Calculated properties

When CuSiP2 (space group I-42d, tetragonal) is calculated with r2SCAN, the heat of formation is -0.17 eV per atom. We ran r2SCAN on HfTa3C2 (space group P-3m1, trigonal) and found that its volume is 14.4 Å³ per atom. When MnSn(PO4)2 (space group P21/m) is calculated with r2SCAN+U, the EFG tensor eigenvalue V_zz for Mn is -6.62 ×10²¹ V/m², the Mn quadrupolar asymmetry parameter η_Q is 0.54, the magnitude of the Mn quadrupole coupling constant is 52.9 MHz, the highest nuclear quadrupole resonance frequency of manganese is 15.1 MHz, the EFG tensor eigenvalue V_zz for Sn is 8.68 ×10²¹ V/m² and the Sn quadrupolar asymmetry parameter η_Q is 0.77. We ran HSE06 on diyttrium trisulfide (space group C2/m, monoclinic) and found that its calculated min. direct gap is 1.43 eV. Experiment gives Y2S3 (monoclinic, P21/m) a band gap of 2.58 eV.